Formula  Space group  Theory  Result
ClGaO  Pmmn  LDA  volume of the conventional unit cell 91.84 Å³; number of formula units Z 2
V5Mo4Al  C2/m  r²SCAN+rVV10  volume of the unit cell 284.4 Å³; number of atoms in the cell 20; volume per atom 14.22 Å³